DFT results

When O3-type sodium ferrite is calculated with PBE0, the magnetic moment is 5.0 μB/formula unit.
We ran DFT (r2SCAN) on PbNi2Cl6 [P-31m, No. 162] (remark: another spin order may be lower) and found that its total magnetic moment per formula unit is 4.00 μB.
We ran DFT (r2SCAN) on La3YSi4 [Amm2] and found that its total spin moment is 0.00 μB/formula unit.
We ran DFT (r2SCAN) on LiCaSBr [P4/nmm] and found that its net moment per formula unit is 0.00 μB.
When MnSn4Se5 [I4, No. 79] is calculated with DFT (r2SCAN), the total spin moment per formula unit is 0.00 μB.
We ran DFT (r2SCAN) on CrAl2H6 [Fm-3m, No. 225] and found that its net moment per formula unit is 0.00 μB.
When Zr6Ga2C3Bi2 [P-3m1] is calculated with r²SCAN+rVV10, the total spin moment per formula unit is 0.00 μB.
When BeP2O4F4 [I-42d, No. 122] is calculated with DFT (r2SCAN), the magnetic moment per formula unit is 0.00 μB.
We ran DFT (r2SCAN) on LaPdSe [P4/nmm] and found that its magnetic moment is 0.00 μB/formula unit.
When Sr2GdAs2P4 [P21/c] is calculated with PBE+U (remark: another spin order may be lower), the total magnetic moment is 7.58 μB/formula unit.
When Gd2Al [Pnma, No. 62] is calculated with DFT (r2SCAN), the net moment is 15.3 μB/formula unit.
When Mn2(NH3)S2 [P21/m] is calculated with DFT (r2SCAN), the total spin moment is 0.00 μB per formula unit.